{"compound": "Ag3MnF7", "space_group": "Cm", "method": "PET-OMat-S (machine-learned potential)", "unit cell volume [Å³]": 329.1, "number of atoms in the cell": 22}
{"compound": "W5Cu", "space_group": "Cmmm", "method": "GGA-PBEsol", "cell volume V [Å³]": 182.8, "number of formula units Z": 2}